{"compound": "SnGe7", "space_group": "Cm", "method": "CHGNet 0.3.0 (machine-learned potential)", "cell volume V [Å³]": 405.5, "number of formula units Z": 2}